When PbP2O6 (space group C2/m) is calculated with DFT (PBEsol), the mean P-site bond distance (CN = 5) is 1.713 Å.